rhombohedral In2Zn2CdO6 (space group R3m, No. 160), +3% biaxial strain in the (11-20) plane, other dimensions held by r²SCAN -> half-trace of the in-plane stress tensor (compression negative) 8.113 GPa